Calculated properties

formula  symmetry  case  theory  surface formation energy [J m⁻²]
TiPt2  Immm  (013) surface  r²SCAN  2.0